Simulation summary

Calculations on NiPdZn2As2 (space group P-4m2) with PBEsol yield a unit cell volume (6 atoms) of 95.01 Å³.
Calculations on ordered In0.5Ga0.5Sb (space group C222) with MACE-MPA-0 (machine-learned potential) yield a cell volume V of 208.7 Å³, a number of atoms in the cell of 8 and a volume per atom of 26.09 Å³.
With PBEsol, we obtain for Pt2Zn4InSi (space group P-6m2) a volume of the unit cell of 128.8 Å³ and a number of formula units Z of 1.
Calculations on titanium monosilicide (space group Cmmm) with PET-MAD-S 1.6 (machine-learned potential) yield a conventional cell volume (Z = 2) of 58.04 Å³.
With PBE, we obtain for GdNbN2 (space group P63/mmc) a cell volume (Z = 2) of 100.2 Å³ and a volume per atom of 12.53 Å³.
With r2SCAN+rVV10, we obtain for K12O3SI4 (space group Im-3m) a unit-cell volume of 1273 Å³ and a number of formula units Z of 2.
Calculations on CsBaI3 (space group Pnma) with r2SCAN yield a volume of the conventional unit cell (20 atoms) of 1107 Å³.
Calculations on LiBaPdAlS4 (space group I-4) with HSE06 yield a volume of the conventional unit cell (Z = 2) of 345.0 Å³.
Calculations on WTc2Se4 (space group P1) with r2SCAN yield a cell volume V (Z = 2) of 301.6 Å³.
Calculations on Na2NiCl5 (space group I4mm) with r2SCAN yield a volume of the unit cell (Z = 2) of 412.1 Å³ and a volume per atom of 25.76 Å³.
Calculations on tin (space group Cmmm) with r2SCAN yield a unit cell volume of 580.8 Å³ and a number of atoms in the cell of 16.
Calculations on Tm3Co6Hg2 (space group Im-3m) with PBE yield a unit cell volume of 756.4 Å³ and a number of formula units Z of 4.
Calculations on PdMnO2 (space group R-3m) with HSE06 yield a unit cell volume (hexagonal axes, Z = 3) of 140.5 Å³ and a volume per atom of 11.71 Å³.
Calculations on vacancy-ordered double perovskite cesium tellurium chloride (space group Fm-3m) with PBEsol yield a cell volume (36 atoms) of 1133 Å³.
Calculations on CdZn2SSe2 (space group Cm) with r2SCAN yield a unit cell volume of 283.3 Å³, a number of atoms in the cell of 12 and a volume per atom of 23.61 Å³.
With rev-vdW-DF2, we obtain for SnTiSe3Te (space group Cm) a conventional cell volume of 311.0 Å³ and a number of formula units Z of 2.